Simulation summary

Sc$_6$Ru$_5$ (space group No. 71) was studied in r2SCAN with the coupling to phonons, where its r2SCAN electronic specific heat coefficient γ, including any spin-orbit correction equals 19.75 mJ/(mol K²).
Ta$_2$Si (ditantalum silicide) (space group No. 140) was studied in Eliashberg theory (on r2SCAN's linear response, with PBEsol's spin-orbit correction), where its r2SCAN electronic specific heat coefficient γ, including any spin-orbit correction equals 3.03 mJ/(mol K²), its T$_c$ (anisotropic Eliashberg, r2SCAN, any SOC correction included) equals 0.0 K, its electron-phonon coupling constant equals 0.27, its superconducting critical temperature T$_c$ (isotropic Migdal–Eliashberg, r2SCAN, with any spin–orbit coupling correction) equals 0.0 K, its λ$_{ep}$⟨(ħω)²⟩ in r²SCAN, including any correction for spin–orbit coupling equals 110 meV² and its logarithmic average phonon frequency ω$_{log}$ equals 16.0 meV.